Computed values

When Mg2LiPd3In2 (space group P-4m2) is calculated with PBEsol, the conventional cell volume (Z = 1) is 134.5 Å³.